Calculated properties

crystal & symmetry & case & theory & remark & result \\
\hline
BaMgSO & P2₁/m, No. 11 & keeping the BaMnSO lattice & CHGNet 0.3.0 (machine-learned potential) & - & highest Gamma-point phonon wavenumber of the calculated cell 570.4 cm^-1 \\
Ni & - & substitutional Sc atom, substituted fraction x = 1/27 & r2SCAN & - & DOS within ~0.4 eV of EF 1.133 states/eV per atom; spin polarisation near the Fermi level -72.47 %; highest spin magnetic moment among all atomic sites 0.839 μB \\
Ta₈NbMo₂ & C2/m, No. 12 & - & r2SCAN & - & C46 -7.8 GPa \\
LaYAs & I4/mmm & - & r2SCAN+rVV10 & - & density of states at the Fermi level 0.69 per eV per atom \\
Zr₃AgO & Pm3̄m, No. 221 & - & r2SCAN & - & unscreened free-carrier plasma energy ħω_p 3.69 eV; energy of the lowest-lying plasmon 15.36 eV; fraction of incident sunlight absorbed by an opaque specimen 42 %; visible transmittance T_vis at a film thickness of 10 nm 23 %; mean imaginary dielectric constant ε₂ due to interband transitions at wavelengths of 800 to 2500 nm 34 \\
Hf₂FeCo & P4/mmm, No. 123 & - & PBEsol+DMFT & - & maximum dynamically screened moment of a d shell in the paramagnetic state 0.369 μB; max. instantaneous d moment 1.677 μB; ratio of the quasiparticle effective mass to the band mass 1.566 \\
TiAl(101)–La₂SiO₅(1̄01) (X1 oxyorthosilicate type) interface & - & - & r2SCAN+rVV10 & - & interfacial distance 1.51 Å \\
SrAg₂F₆ & P2₁/m, No. 11 & - & r2SCAN & - & largest on-site spin moment (sphere-integrated) 0.52 μB \\
ZrNiP & P6₃/mmc, No. 194 & - & r2SCAN & - & C11 362 GPa; C12 167 GPa; C13 97.7 GPa; C33 265 GPa; C44 107 GPa \\
Ge3Si2C & I-4m2 & - & LDA & - & bulk modulus K 107 GPa \\
Tl(0001) on MgSiN2(100) (β-NaFeO2 structure) & - & - & r2SCAN+rVV10 & - & interfacial distance 2.45 Å \\
KCuO & I4/mmm, No. 139 & - & HISS & - & wavenumber of the lowest-lying optical phonon at the Brillouin zone centre (negative if imaginary) 64.68 cm^-1 \\
ordered Hf₀.₂₅Ti₂.₇₅N₄ & Pm, No. 6 & - & HSE06 & - & enthalpy of formation -1.50 eV/atom \\
1L-PbI₂/1L-WS₂ & - & - & r2SCAN+rVV10 with HSE06 band edges & - & conduction-band edge of PbI₂ above that of WS₂ -0.443 eV \\
In₃Sb & P6₃/mmc, No. 194 & - & r2SCAN+rVV10 & - & enthalpy of formation 0.04 eV/atom \\
SnGe₂F₈ & C2/m, No. 12 & - & r2SCAN and r2SCAN+rVV10 & - & electronic part of the relative permittivity (εel) 2.72; ε_ion 13.0; refr. index 1.65; birefringence magnitude 0.114; reflectance R (hν < Eg) 0.060; electronic polarizability 14.1 Å³ per formula unit \\
Hf3TiC2N2 & Pmm2 & on the lattice of Hf3ZrC2N2 & HSE06 & - & calculated band gap Eg 0.00 eV \\
Li₃Al(BO₃)₂ & P1̄, No. 2 & at a temperature of 600 K & r2SCAN & - & median free path of the heat carriers 13 nm; median velocity of the phonons responsible for heat conduction 3.8 km/s; median τ of heat-carrying phonons 2.5 ps \\
Ag₂PdAuI₆ & P1̄, No. 2 & - & HSE06 & - & calculated smallest direct band-gap energy Eg,dir 0.65 eV \\
Ca2MgPd4Ge3 & P-4m2 & - & r2SCAN & - & magnitude of CQ(Mg) 1.59 MHz; maximum magnesium nuclear quadrupole resonance (NQR) frequency 0.477 MHz \\
Gd₂ReO₅ & P4/n, No. 85 & - & r2SCAN & - & highest magnetic moment on any atom 6.85 μB; magnetization 0.00 T; energy of the lowest non-ferromagnetic order relative to the ferromagnetic state -2 meV per magnetic atom \\
K₂PdH₆ & Fm3̄m, No. 225 & - & HSE06+BSE & - & BSE refractive index at 589 nm 2.007 \\
Ag₃PS₄ & Pmn2₁, No. 31 & positive charge carriers (holes) & HSE06 + SOC & - & thermoelectric power (TEP) at room temperature with doping of 1e+18 per cubic centimetre 510 uV/K; thermoelectric power (TEP) at room temperature with doping of 1e+19 per cubic centimetre 314 uV/K; thermoelectric power (TEP) at room temperature with doping of 1e+20 per cubic centimetre 139 uV/K; thermoelectric power (TEP) at room temperature with doping of 1e+21 per cubic centimetre 43 uV/K \\
Nb₂MoIr₃Co₆ & Pmmm, No. 47 & under biaxial strain of -1.2% in the (001) plane & PET-OMat-S (machine-learned potential) & - & energy difference ΔE with respect to the unstrained lattice 4.539 meV/atom; average in-plane normal stress (+ tensile, − compressive) -4.753 GPa \\
Ca3Al2P4 & C2/c & Ca on Al's site & r2SCAN with HSE06 band edges & further charges may be stable & number of unpaired electrons (q = 0) 1; number of unpaired electrons (q = -1) 0.00 \\
Mn₅GaS₈ & F4̄3m, No. 216 & - & r2SCAN & - & bulk modulus K 76 GPa \\
ordered Hg₀.₂Cd₀.₈O & C2/m, No. 12 & - & r2SCAN & - & reflectivity (450 nm) 23 %; reflectivity (550 nm) 23 %; reflectivity (633 nm) 23 %; reflectivity (650 nm) 23 % \\
Bi₂SbS & R3̄m, No. 166 & - & optB88-vdW & - & wavenumber of the lowest-lying optical phonon at the Brillouin zone centre (negative if imaginary) 36.08 cm^-1 \\
SrRhF₆ & R3̄, No. 148 & - & r2SCAN & - & bulk modulus divided by modulus of rigidity 1.86; longitudinal sound velocity 4.26 km/s; transverse acoustic velocity 2.39 km/s; Debye sound velocity vD 2.66 km/s; ΘD 339 K; theoretical minimum κL 0.92 W/(m·K) \\
LiC₅H₃O₄N₂·H₂O & P1, No. 1 & - & r2SCAN+rVV10 shifted to the HSE06 gap & - & direct-transition absorption onset at α = 1 × 10⁴ cm⁻¹ 4.16 eV; calculated absorption edge offset above Eg 0.05 eV; direct-transition absorption onset at α = 10 × 10⁴ cm⁻¹ 4.16 eV; direct absorption coefficient at 589 nm 0.00 per μm; ideal solar cell efficiency for a 0.5 μm thick absorber with direct absorption only 0.0 % \\
aragonite-type BaCO₃ & - & F atom occupying an O lattice site, on the 8d position, fractional coordinates 0.08, 0.04, 0.82 & r2SCAN with HSE06 band edges & - & (+/0) defect level above the top of the valence band 3.37 eV; (+/0) defect level below the bottom of the conduction band 2.90 eV; (0/−) defect level above the top of the valence band 3.69 eV; (0/−) defect level below the bottom of the conduction band 2.58 eV \\
ZrTaAs & Pnma & - & r2SCAN & - & bulk modulus K 174 GPa \\